DFT results

r2SCAN with HSE06 band edges run on Cd₂SeTe(001)–MgEr interface (remark: this method failed its lab check; 4f levels left out) finished: electron barrier height = -0.25 eV, hole barrier height = 1.35 eV
r2SCAN+rVV10 with HSE06 band edges run on Pna2₁ CdP₂(100) covered by Pnma IrGe(001) (remark: this method failed a lab check: a barrier's change between two metals on one substrate) finished: electron barrier height = 0.99 eV, hole barrier height = 1.13 eV